r²SCAN run on TiMoB₃ (Cmcm, orthorhombic) finished: Ti 3d PDOS at EF (states/eV/Ti atom) = 0.58, Mo 4d PDOS at EF (states/eV/Mo atom) = 0.66, B 2p PDOS at EF (states/eV/B atom) = 0.073
r²SCAN run on CaCuSb (P6̄m2, hexagonal) finished: Ca 3d PDOS at EF (states/eV/Ca atom) = 0.20, Cu 3d PDOS at EF (states/eV/Cu atom) = 0.020, Sb 5s PDOS at EF (states/eV/Sb atom) = 0.001, Sb 5p PDOS at EF (states/eV/Sb atom) = 0.059